Computed values

Ga12PdEr4 [No. 229]
functional: DFT (r2SCAN)
bulk modulus B: 90 GPa